Computed values

Formula; Space group; Functional; Remark; Result
tetragonal Bi₂CdO₄; No. 141; DFT-r2SCAN; -; "ρ_calc 7.96 g cm⁻³; energy relative to competing phases -6 meV atom⁻¹; cohesion energy 3.71 eV per atom"
a-SbSe (atomic ratio Sb:Se = 30:70); -; r2SCAN+rVV10; -; density d 5.03 g cm⁻³
Ga2Sn4BiAs; P1; DFT-PBEsol; -; "ρ_calc 6.012 g cm⁻³; nearest-neighbor distance averaged over all atoms 2.680 Å; unit-cell parameter a 7.668 Å; b lattice parameter 7.682 Å; length of lattice vector c 8.909 Å"
LaMn3Rh4O12; Im-3; r2SCAN+U; -; ρ_calc 7.05 g cm⁻³
orthorhombic Pt₂Cd₂In₃; No. 36; DFT-r2SCAN; -; "ρ_calc 9.98 g cm⁻³; energy relative to competing phases 56 meV atom⁻¹; cohesion energy 3.38 eV per atom; DOS at EF 0.41 per eV per atom"
hexagonal In₅AlS₉; No. 185; r2SCAN+rVV10; -; "ρ_calc 4.49 g cm⁻³; cohesion energy 3.78 eV per atom"
rhombohedral PbBiAsF₂; No. 160; rev-vdW-DF2; -; "ρ_calc 7.59 g cm⁻³; energy relative to competing phases 72 meV atom⁻¹"
orthorhombic SO; No. 19; r2SCAN+rVV10; -; "ρ_calc 2.09 g cm⁻³; energy relative to competing phases 16 meV atom⁻¹; cohesion energy 3.75 eV per atom"
FeCoB metallic glass (atomic ratio Fe:Co:B = 40:30:30); -; DFT-r2SCAN; a learned potential made the glass; density d 7.53 g cm⁻³
tetragonal TlAlSe₂; No. 140; r2SCAN+rVV10; -; ρ_calc 6.25 g cm⁻³
tetragonal NdPtAl₃; No. 107; DFT-PBEsol; -; "ρ_calc 7.15 g cm⁻³; energy relative to competing phases 22 meV atom⁻¹; DOS at EF 0.47 per eV per atom"
monoclinic ClF·HF; No. 11; rev-vdW-DF2; -; "ρ_calc 2.02 g cm⁻³; energy relative to competing phases 81 meV atom⁻¹"
monoclinic Ag₂CuPt₂O₆; No. 12; DFT-r2SCAN; -; ρ_calc 8.25 g cm⁻³
tetragonal CsLuSi₄Te₁₀; No. 82; DFT-r2SCAN; -; "ρ_calc 3.64 g cm⁻³; energy relative to competing phases 79 meV atom⁻¹; cohesion energy 3.31 eV per atom"
a-TaYTiOx (Ta:Y:Ti = 64:31:5); -; r2SCAN+rVV10; a learned potential made the glass; density d 6.89 g cm⁻³
rhombohedral TbFeCl; No. 166; DFT-r2SCAN; -; "ρ_calc 6.07 g cm⁻³; energy relative to competing phases 57 meV atom⁻¹; DOS at EF 0.31 per eV per atom"